According to r2SCAN + SOC, tetragonal Ag3 Ga3 Se8 Si1 in P-4 has a Seebeck tensor component S<sub>aa</sub> at 900 K without doping of -667 μV/K and an intrinsic S<sub>cc</sub>(900 K) of -670 μV/K.